monoclinic CmS2 in P2_1/c, no. 14
functional: r2SCAN
net moment: 0.00 μB per formula unit

monoclinic Tl3CmS3 in P2_1/m, no. 11
functional: r2SCAN+rVV10
net moment: 0.00 μB per formula unit